Computed values

Crystal	Symmetry	Functional	Result
RbAu (rubidium auride)	Fm-3m, No. 225	DFT (r2SCAN)	unit-cell volume (8 atoms) 336.8 Å³
K3Ag3Sb2	R-3m, No. 166	r2SCAN+rVV10	unit-cell volume (hexagonal axes, Z = 3) 722.9 Å³; volume per atom 30.12 Å³
Ta2WS4Se2	P3m1	rVV10	unit-cell volume 188.7 Å³; number of atoms in the cell 9
Sc3AsS3	Pm-3m, No. 221	DFT (r2SCAN)	unit-cell volume 145.0 Å³; number of formula units Z 1
CdFe2O4 (cadmium ferrite)	Imma, No. 74	DFT (r2SCAN)	unit-cell volume 324.7 Å³; number of atoms in the cell 28
SiC3	P-4m2, No. 115	DFT (r2SCAN)	unit-cell volume (Z = 1) 31.99 Å³
BaBi2Ta2O9 (barium bismuth tantalate)	I4/mmm, No. 139	SCAN	unit-cell volume 381.3 Å³; number of formula units Z 2; volume per atom 13.62 Å³
Rb2AgVS4	Fddd, No. 70	HSE06+D3	unit-cell volume (Z = 8) 1679 Å³
MgTa2O3N2	Cmcm, No. 63	DFT (r2SCAN)	unit-cell volume 400.6 Å³; number of atoms in the cell 32; volume per atom 12.52 Å³
CsAlF4 (cesium tetrafluoroaluminate)	P4/mmm, No. 123	PET-MAD-S 1.6+D3(BJ) (machine-learned potential)	unit-cell volume 88.88 Å³; number of atoms in the cell 6; volume per atom 14.81 Å³
Tl3CeNp3S8	R-3m	r2SCAN+rVV10	unit-cell volume (hexagonal axes) 1282 Å³; number of formula units Z 3; volume per atom 28.50 Å³
Li4SeO5	C2/c	DFT (r2SCAN)	unit-cell volume 384.0 Å³; number of atoms in the cell 40
HfRh2Be	Fm-3m, No. 225	DFT (r2SCAN)	unit-cell volume (Z = 4) 226.7 Å³; volume per atom 14.17 Å³
ThRuC2	Amm2, No. 38	DFT (r2SCAN)	unit-cell volume (8 atoms) 115.8 Å³
YSc2Sb3	I4/mmm	PET-OMAD-S (machine-learned potential)	unit-cell volume (12 atoms) 311.0 Å³
KCaSbI6	P312, No. 149	MACE-MPA-0+D3(BJ) (machine-learned potential)	unit-cell volume 397.0 Å³; number of formula units Z 1